Crystal	Symmetry	Method	400–700 nm absorption cross section per volume of a sphere in water in the small-particle limit [μm²/μm³]	700–1350 nm absorption cross section per volume of a sphere in water in the small-particle limit [μm²/μm³]
Pt1 Ru2 W1	P4/mmm	DFT (r2SCAN)	6.9	2.2
Ga6 Mg1 Zn5	P2/m	DFT (r2SCAN)	3.1	1.2